Rb2ZrBr5Cl [I4mm]
functional: MS1
mixing enthalpy with respect to Fm-3m Rb2ZrBr6 and Fm-3m Rb2ZrCl6: 1.450 meV atom⁻¹